Calculated properties

CsKZn2As2 (cesium potassium zinc arsenide) [P-3m1, no. 164] / r2SCAN+rVV10 / cell volume 167.2 Å³ / number of formula units Z 1